- RbMn2AlO6 [Cmcm]: r2SCAN+rVV10 unit cell volume 554.8 Å³, number of formula units Z 4
- Zn2FeScO5 [Pnma]: r2SCAN+U unit cell volume (72 atoms) 833.8 Å³
- Rh2PtGeBi2 [P63/mmc]: r2SCAN+rVV10 unit cell volume 236.6 Å³, number of formula units Z 2
- Hg3HfCl6 [R-3]: HSE06+D3 unit cell volume (hexagonal axes) 834.9 Å³, number of formula units Z 3, volume per atom 27.83 Å³
- NaLi3Be2TeS3 [Cm]: PBEsol unit cell volume 359.2 Å³, number of formula units Z 2
- TaW [R-3m]: EAM (force field) unit cell volume (hexagonal axes, Z = 3) 105.1 Å³
- MgHfPtZn [F-43m]: r2SCAN unit cell volume (16 atoms) 269.9 Å³, volume per atom 16.87 Å³
- GeSi2 [Cm]: GFN1-xTB (tight binding) unit cell volume 544.5 Å³, number of formula units Z 8
- Ga4AlN5 [I-4m2]: PBEsol unit cell volume 223.9 Å³, number of atoms in the cell 20
- hexagonal Sc3In: r2SCAN-L unit cell volume (8 atoms) 184.8 Å³
- YCu [Pm-3m]: PBE unit cell volume 42.18 Å³, number of atoms in the cell 2
- ZrTi3S8 [R-3m]: r2SCAN unit cell volume (hexagonal axes) 746.9 Å³, number of atoms in the cell 36, volume per atom 20.75 Å³
- LaYSe3 [Pnma]: PBEsol unit cell volume (20 atoms) 546.5 Å³, volume per atom 27.33 Å³
- X2-Sc2SiO5: r2SCAN unit cell volume (Z = 8) 750.1 Å³
- Rb2SnGeSbBi [Cm]: HSE06 unit cell volume (Z = 4) 904.7 Å³
- ordered In0.5Ga0.5Te [R-3m]: PBEsol unit cell volume (hexagonal axes) 321.6 Å³, number of atoms in the cell 12